Pd2Si [I4/mmm] by DFT-PBEsol -> bulk modulus 189 GPa
Zr4TiN5 [I4/m] by DFT-r2SCAN -> bulk modulus 263 GPa
TaW2Mo intermetallic [No. 71] by HISS -> bulk modulus 303 GPa
SrTeSe2 [Pm] by r2SCAN+rVV10 -> bulk modulus 34 GPa
strontium silver oxide Sr2AgO3 [No. 71] by DFT-r2SCAN -> bulk modulus 98 GPa
SnGe3Se4 [No. 160] by r2SCAN+rVV10 -> bulk modulus 37 GPa
barium aluminum silicide Ba4Al3Si [No. 25] by DFT-r2SCAN -> bulk modulus 25 GPa
elemental silicon clathrate VIII by DFT-r2SCAN -> bulk modulus 87 GPa; vs measured: Si (Fd-3m): bulk modulus 98.8 GPa (isothermal)
strontium gold copper germanide SrAuCuGe2 [No. 119] by DFT-r2SCAN -> bulk modulus 80 GPa
Li3HF2 [No. 15] by DFT (LDA) -> bulk modulus 68 GPa
RuPtGaAl [Pmmm] by DFT-r2SCAN -> bulk modulus 220 GPa
hafnium scandium gallium antimonide HfSc3Ga4Sb4 [No. 107] by DFT-PBEsol -> bulk modulus 74 GPa
AlFeB2O6 [No. 148] by PET-OMat-S (machine-learned potential) (remark: not the ground state) -> bulk modulus 193 GPa
Ca2Al7 [R-3m] by DFT-r2SCAN -> bulk modulus 65 GPa
La2SbO [No. 129] by r2SCAN+rVV10 -> bulk modulus 78 GPa
O3-NaRhO2 [No. 166] by DFT-r2SCAN -> bulk modulus 135 GPa